DFT (r2SCAN) run on Sr4Rh2Ag (#8) finished: cohesive energy = 3.18 eV/atom, density = 4.94 g/cm³